First-principles data

Within r2SCAN+rVV10 with HSE06 band edges, Cu2SiS3(010) on ErNiSb(110) (remark: 4f levels left out) is found to have a valence band offset (Cu2SiS3 relative to ErNiSb) of -0.838 eV and a conduction band offset (Cu2SiS3 relative to ErNiSb) of 1.27 eV. Within r2SCAN+rVV10 with HSE06 band edges, Sb2Te3(0001) on CaPdF6(01-12) is found to have a valence band offset (Sb2Te3 relative to CaPdF6) of 3.98 eV and a conduction band offset (Sb2Te3 relative to CaPdF6) of -0.242 eV. Within r2SCAN+rVV10 with HSE06 band edges, P63/mmc LiO(10-10) on Cmcm SnSe(010) is found to have a valence band offset (LiO relative to SnSe) of -0.53 eV and a conduction band offset (LiO relative to SnSe) of 3.35 eV. Within r2SCAN+rVV10 with HSE06 band edges, MgSe(100) on ScPtSb(100) is found to have a valence band offset (MgSe relative to ScPtSb) of -2.25 eV and a conduction band offset (MgSe relative to ScPtSb) of -0.495 eV. SrO(100) on Sr2Si(001) was studied in r2SCAN+rVV10 with HSE06 band edges, where its valence band offset (SrO relative to Sr2Si) equals -3.66 eV and its conduction band offset (SrO relative to Sr2Si) equals 0.327 eV. Within r2SCAN+rVV10 with HSE06 band edges, Pnma GeSe(100) on Fm-3m Li3Sb(110) is found to have a valence band offset (GeSe relative to Li3Sb) of -0.586 eV and a conduction band offset (GeSe relative to Li3Sb) of -0.283 eV. Within r2SCAN+rVV10 with HSE06 band edges, F-43m GaAs(110) on F-43m BeTe(110) is found to have a valence band offset (GaAs relative to BeTe) of 0.34 eV. Fd-3m ZnGa2O4(110) on F-43m AlSb(110) was studied in r2SCAN+rVV10 with HSE06 band edges, where its valence band offset (ZnGa2O4 relative to AlSb) equals -3.49 eV and its conduction band offset (ZnGa2O4 relative to AlSb) equals -0.62 eV.